First-principles data

Q: What does DFT-PBEsol give for bcc elemental silver?
A: The cell volume is 33.50 Å³ and the number of atoms in the cell is 2.

Task: estimate the DFT-PBEsol result for intermetallic RuNiAl2 (space group P4/mmm, No. 123).
Answer: cell volume 50.11 Å³ and number of atoms in the cell 4

Task: estimate the r2SCAN+rVV10 result for the tin bismuth niobium oxide Sn2BiNbO6 (space group R3, No. 146).
Answer: cell volume (hexagonal axes) 525.9 Å³, number of formula units Z 3 and volume per atom 17.53 Å³

Q: What does PET-OMat-S (machine-learned potential) give for intermetallic Ag4Pt4Bi (space group I4/mmm, No. 139)?
A: The cell volume (Z = 2) is 317.8 Å³.

Task: estimate the DFT (r2SCAN) result for Ti2VMo2 (space group R-3m).
Answer: cell volume (hexagonal axes, Z = 3) 231.2 Å³ and volume per atom 15.41 Å³

Q: What does r2SCAN+U give for FeGa2(PO4)3 (space group Cmcm)?
A: The cell volume is 753.8 Å³, the number of formula units Z is 4 and the volume per atom is 10.47 Å³.

Task: estimate the SevenNet-0+D3(BJ) (machine-learned potential) result for the sodium chromium oxide Na3CrO8 (space group I-42m, No. 121).
Answer: cell volume (24 atoms) 278.5 Å³ and volume per atom 11.61 Å³

Task: estimate the DFT (r2SCAN) result for intermetallic LaScZn10 (space group Pmmm, No. 47).
Answer: cell volume (Z = 1) 200.8 Å³